NaHg (space group No. 51), under 4 GPa pressure, initially in the Cmcm phase | LAK (remark: doubtful: it includes the strain energy of another functional's geometry) | H − H(Pmma): -5.930 meV per atom